Simulation summary

With r²SCAN, we obtain for GaV₆Sb [Pm3̄, #200] a calculated band gap with SOC of 0.00 eV.